According to LDA, Na₂BeGeSb₂ (space group #156) has an electron effective mass of 0.27 electron masses.
At the r²SCAN+D3(BJ) level, LuSbI₆ (space group #5) shows an electron effective mass of 1.06 electron masses.
According to r²SCAN+D3(BJ), PNBrCl (space group #8) (1/1 superlattice) (remark: doubtful) has an electron effective mass of 2.58 electron masses.
According to PBEsol, KTlO (space group #12) (+0.8% uniaxial deformation along [100]) has an electron effective mass of 0.39 electron masses.
At the r2SCAN level, LiY₂AgS₄ (space group #10) shows an electron effective mass of 0.73 electron masses.
At the r²SCAN+rVV10 level, C₁₃H₁₄AgClN₂O₄S₂ (space group #2) shows an electron effective mass of 3.50 electron masses.
At the PBEsol+U level, NiHgF₆ (space group #148) shows an electron effective mass of 3.31 electron masses.
At the r²SCAN+rVV10 level, CsNa₂CuCl₄ (space group #63) shows an electron effective mass of 0.42 electron masses.
At the r²SCAN+rVV10 level, C₇H₆AgN₅ (space group #14) shows an electron effective mass of 1.60 electron masses.
According to PBEsol, Ca₃GeO₅ (space group #215) has an electron effective mass of 0.42 electron masses.
According to r²SCAN+rVV10, C₁₄H₁₅BrO₄S (space group #2) has an electron effective mass of 11.00 electron masses.
According to r²SCAN+rVV10, LiTlCdTe₂ (space group #12) has an electron effective mass of 0.34 electron masses.
At the r²SCAN+rVV10 level, C₄H₁₀N₄Na₂O₇ (space group #2) shows an electron effective mass of 11.00 electron masses.
At the r²SCAN+rVV10 level, K2NaTlBr4 (space group P2/m) shows an electron effective mass of 0.63 electron masses.
According to PBEsol, YLuInF7 (space group Amm2) has an electron effective mass of 0.98 electron masses.
According to PBEsol, NaAuO2 (space group Cmcm) (+2% uniaxial strain along [010]) has an electron effective mass of 0.72 electron masses.
At the r²SCAN+rVV10 level, RbMnSbTe₃ (space group #11) shows an electron effective mass of 0.38 electron masses.
At the LDA level, BaAsO₃ (space group #225) shows an electron effective mass of 0.24 electron masses.
At the r2SCAN level, Pr₄B₄O₁₁F₂ (space group #15) shows an electron effective mass of 3.10 electron masses.
According to r²SCAN+rVV10, KLi(NH₂)₂ (space group #62) has an electron effective mass of 0.52 electron masses.
At the HSE06 level, Ag₂PbZrS₂Se₂ (space group #5) (remark: doubtful: it relaxed to a cell whose proportions differ from the given one's by over 8%) shows an electron effective mass of 0.60 electron masses.
At the r2SCAN level, AgRuF6 (space group F-43m) shows an electron effective mass of 8.10 electron masses.
At the r²SCAN+rVV10 level, K₂CaMgAs₂ (space group #115) shows an electron effective mass of 0.21 electron masses.
At the r²SCAN+rVV10 level, Tl₂SeS (space group #69) shows an electron effective mass of 0.28 electron masses.
According to r²SCAN+rVV10, C₅H₅CuIN₃O (space group #15) has an electron effective mass of 11.00 electron masses.
At the r²SCAN+U+rVV10 level, RbNa₂MnCl₆ (space group #1) shows an electron effective mass of 12.00 electron masses.
At the r²SCAN+rVV10 level, C₁₆H₁₂Cl₄N₂ (space group #14) shows an electron effective mass of 25.00 electron masses.
At the r²SCAN+U+rVV10 level, K₂CdVCl₆ (space group #225) shows an electron effective mass of 0.71 electron masses.
At the optPBE-vdW level, Bi₂S₂Te (space group #160) shows an electron effective mass of 0.21 electron masses.
According to r2SCAN, BaAl₂GeS₆ (space group #1) has an electron effective mass of 1.70 electron masses.
At the r2SCAN level, Ti₃SnO₇ (space group #11) shows an electron effective mass of 3.50 electron masses.
At the r²SCAN+U level, NaNiPdO4 (space group Imma) shows an electron effective mass of 3.00 electron masses.